Compound; Space group; System; Method; Result
Ba2Mo3O8; C2/m, #12; -; PBEsol+DMFT; "maximum long-time d-shell magnetic moment in the paramagnetic phase 2.580 μ_B; largest instantaneous d-shell magnetic moment 2.806 μ_B"
Sc2CoAs; Amm2, #38; (010) in-plane biaxial strain of +1.2%; PBEsol+DMFT; "maximum long-time d-shell magnetic moment in the paramagnetic phase 0.255 μ_B; largest instantaneous d-shell magnetic moment 1.449 μ_B; mass enhancement factor 1.386"